First-principles data

N-type conduction in Al$_{3}$BN$_{4}$ (#8) was studied in HSE06+SOC, where its maximum PF/τ at 300 K with a Seebeck coefficient of at least 100 μV/K in magnitude equals 5.4 ×10¹⁰ W/(m K² s).